First-principles data

## monoclinic Ir2Ge5 (C2/c)
r2SCAN results
absorption cross section per unit volume of a small sphere in water from 400 to 700 nm: 11 μm²/μm³
absorption cross section per unit volume of a small sphere in water from 700 to 1350 nm: 6.3 μm²/μm³

## TiCoRuZn (F-43m)
r2SCAN results
Drude plasma energy ħΩ_p: 3.28 eV
Fermi velocity vF (rms): 2.42 ×10⁵ m/s
ρ·λ: 12.7 ×10⁻¹⁶ Ω m²

## monoclinic Tl3HSe2O8 (C2/m)
HSE06 results
calculated band gap in the presence of spin-orbit coupling: 4.79 eV
calculated smallest direct gap including spin–orbit coupling (SOC): 4.79 eV

## wurtzite AlAs (P63mc)
r²SCAN+rVV10 results
pressure derivative of the average refractive index (dn/dP): -6.82 10⁻³ per GPa
max. stress optical coefficient (SOC): 12.77 per TPa
maximum acousto-optic figure of merit M2 for longitudinal waves: 7.00 10⁻¹⁵ s³/kg
highest value of the Brillouin figure n⁷p²/(ρv): 37.3 10⁻⁹ m² s/kg